First-principles data

Mn3PaO6 (P1, #1) by r²SCAN+U shifted to the HSE06 gap => refractive index at 589 nm (at 58° from b) 2.12, refractive index at 589 nm (at 12° from c) 2.47, refractive index at 589 nm (at 15° from a) 2.55
FeCN3H6S2 (C2/m, #12) by r²SCAN+rVV10 => largest atomic moment 3.27 μB, magnetisation 0.00 T, lead of parallel spins over the best other order -604 meV per magnetic atom
BaPdSi4 (C2/m, #12) by r2SCAN meta-GGA => formation energy -0.34 eV/atom
wurtzite AlN (P63mc), Sc on Al's site next to interstitial H by r2SCAN meta-GGA => transition level above valence band (+1/-1) 2.59 eV
pyrite-type SiN2, sulfur on the nitrogen site by r²SCAN with HSE06 band edges => zero phonon line (hole capture at charge 0) 4.37 eV, relaxation energy (hole capture at charge 0) 1.45 eV, mean phonon energy (hole capture at charge 0) 85 meV, lower bound on the Huang Rhys factor (hole capture at charge 0) 17.1, classical barrier to nonradiative capture (hole capture at charge 0) 1.46 eV, emission peak if radiative (hole capture at charge 0) 2.92 eV
In0.75Al0.25Sb/InSb heterojunction grown on InSb(001) by HSE06 + SOC => electron barrier from the first layer into the second -0.256 eV, hole barrier from the first layer into the second -0.0534 eV, theoretical first layer's gap 0.387 eV, theoretical second layer's gap 0.0771 eV
Ba3S4I2 (C2/c, #15), iodine-site vacancy by r²SCAN+rVV10 with HSE06 band edges => transition level above valence band (+1/-1) 1.15 eV, transition level below conduction band (+1/-1) 2.10 eV
Ni2Cu3Au3 (P2/m, #10), on the lattice of Pt2Cu3Au3 by PBEsol+DMFT => largest lasting moment of a d shell in the paramagnet 0.508 μB, largest instantaneous moment of a d shell 1.028 μB, mass enhancement of the quasiparticles 2.457
Ga(001) (Cmce)/Bi2GeTe4(0001) (R-3m) interface by r²SCAN+rVV10 with HSE06 band edges (remark: this method failed a lab check: a barrier's change between two metals on one substrate) => hole barrier 0.955 eV
CuGa2Cl8 (P21/c) by r²SCAN+rVV10 => highest phonon frequency 444 cm-1, highest longitudinal phonon frequency at gamma 444 cm-1, mean phonon frequency 179 cm-1, Debye temperature of the mean phonon frequency 343 K, widest phonon gap 68 cm-1, zero point energy 33.3 meV/atom
MgP6N12H4 (Cmce) by r2SCAN meta-GGA => static dielectric constant 8.2
CaLaPdGe2 (C2/m, #12) by r2SCAN meta-GGA => nearest neighbours (Ge–Ge) 2.46 Å, nearest neighbours (Pd–Ge) 2.54 Å, nearest neighbours (Ca–Pd) 3.11 Å, nearest neighbours (La–Ge) 3.16 Å